Calculations on LuTiN2 (P4/mmm) with LAK (remark: doubtful: it includes the strain energy of another functional's geometry) yield an energy of mixing ΔE_mix (reference states: LuN and TiN, both in space group Fm-3m) of 187.3 meV atom⁻¹.